{"formula": "rhombohedral AgHf4S8 (silver hafnium sulfide)", "sg": "R-3m", "xc": "r²SCAN", "absorption of a small sphere in water (400 to 700 nm) [μm²/μm³]": 5.2, "absorption of a small sphere in water (700 to 1350 nm) [μm²/μm³]": 1.8}